DFT results

Task: estimate the DFT (r2SCAN) result for Hf₂ZnN (space group R3̄m) ((0001) in-plane biaxial strain of -1.2%) (remark: doubtful).
Answer: Fermi velocity averaged over the Fermi surface 4.937 10⁵ m/s

Task: estimate the hybrid DFT (HSE06) result for Ca₂PdRh (space group Fm3̄m) (remark: doubtful).
Answer: Fermi velocity averaged over the Fermi surface 9.068 10⁵ m/s

Task: estimate the DFT (PBEsol) result for PtGaAgZn (space group P4mm) (remark: doubtful).
Answer: Fermi velocity averaged over the Fermi surface 8.922 10⁵ m/s

Q: What does rev-vdW-DF2 give for Ti3Sn (space group Pm-3m) (-2.4% biaxial strain in the (110) plane) (remark: doubtful)?
A: The Fermi velocity averaged over the Fermi surface is 1.902 10⁵ m/s.

Task: estimate the DFT-LDA result for ScPt₂Zn (space group P4/mmm) (remark: doubtful).
Answer: Fermi velocity averaged over the Fermi surface 7.355 10⁵ m/s